Computed values

With HSE06, we obtain for LiCo(CO$_{3}$)(PO$_{4}$) [P2$_{1}$, #4] a calculated VBM–CBM gap of 2.63 eV.
Calculations on a (100)-oriented surface of cobalt blue (CoAl$_{2}$O$_{4}$) with r2SCAN+rVV10 yield an E$_{vac}$ − E$_{CBM}$ (semilocal DFT) of 2.46 eV and a surface semilocal ionization energy of 4.73 eV.
Calculations on Mg4Co7P6 [Im-3m] with r2SCAN yield a reflectance (λ = 450 nm) of 49 %, a reflectance (λ = 550 nm) of 55 %, a reflectance (λ = 633 nm) of 53 % and a reflectance (λ = 650 nm) of 54 %.
With r2SCAN, we obtain for a (0001)-oriented surface of silver copper aluminum oxide AgCuAl$_{2}$O$_{4}$ [P-6m2, #187] (terminated by half a plane of Ag, with O beneath) a calculated E$_{g}$,surf of 0.00 eV.